Simulation summary

Fm-3m HoS(100) on P41212 TeO2(100) by r2SCAN+rVV10 → shortest distance across the interface 2.07 angstrom, interfacial dipole -0.85 eV